Computed values

Within r2SCAN, a crystalline Zr3ScC4 electrode on amorphous Al2O3, interfacial oxygen 2 nm⁻² (remark: a learned potential made the glass; this method failed its lab check) is found to have a gate electrode EWF of 3.606 eV.
crystalline IrPd on amorphous ZrO2 with 2 O/nm² between them was studied in r2SCAN (remark: a learned potential made the glass; this method failed its lab check), where its gate electrode EWF equals 5.438 eV.